Computed values

rhombohedral BeTe [R-3m, No. 166] / r2SCAN+rVV10 / conduction-band effective mass parallel to the ab plane: 0.27 m0 / m<sub>e</sub>*[001]: 1.7 m0
tetragonal PaTmGe<sub>2</sub>O<sub>8</sub> [I-4m2, No. 119] / r2SCAN / m<sub>e</sub>*[001]: 16 m0
trigonal FeAg<sub>2</sub>GdO<sub>4</sub> [P-3m1, No. 164] / r2SCAN+U / conduction-band effective mass parallel to the ab plane: 6.3 m0
CrSbS3 [Pnma] / r2SCAN+rVV10 / a-axis electron effective mass: 0.65 m0 / electron effective mass m<sub>e</sub>* along the b direction: 1.1 m0 / m<sub>e</sub>*[001]: 4.2 m0
orthorhombic ScSI [Pmmn, No. 59] / r2SCAN+rVV10 / electron effective mass m<sub>e</sub>* along the b direction: 0.97 m0 / a-axis electron effective mass: 3.7 m0 / m<sub>e</sub>*[001]: 4.9 m0
rhombohedral CaLi<sub>4</sub>As<sub>2</sub> [R-3m, No. 166] / r2SCAN / conduction-band effective mass parallel to the ab plane: 0.57 m0 / m<sub>e</sub>*[001]: 0.30 m0
C6H4O2N2 [P-1] / r2SCAN+rVV10 / electron effective mass m<sub>e</sub>* at 16° to [111]: 2.1 m0 / electron effective mass m<sub>e</sub>* at 8° to [10−1]: 3.8 m0 / conduction-band effective mass at 8° to the b direction: 5.5 m0
tetragonal Ga<sub>2</sub>NaI<sub>3</sub> [I4/mmm, No. 139] / r2SCAN+rVV10 / conduction-band effective mass parallel to the ab plane: 0.26 m0 / m<sub>e</sub>*[001]: 1.0 m0